wurtzstannite copper zinc silicon selenide, fluorine on the selenium site, Wyckoff position 2a at (0, 0.35, 0.87), chemical potentials most favourable to the defect | r²SCAN with HSE06 band edges | formation energy (charge +1, Fermi level at VBM): 1.06 eV | formation energy (charge -1, Fermi level at VBM): 3.41 eV